Calculated properties

monoclinic KErP2S7 (#14); HSE06 hybrid DFT (remark: 4f levels left out); calculated E_gap 3.7 eV
trigonal AuSnSb (#156); MS-PBEl; calculated E_gap 0.0 eV